{"formula": "Ti5Nb3", "sg": "No. 123", "xc": "r²SCAN+D3(BJ)-ATM", "cell volume (8 atoms) [Å³]": 137.6}
{"formula": "Nb", "xc": "DFT-r2SCAN", "unit cell volume [Å³]": 36.03, "number of atoms in the cell": 2}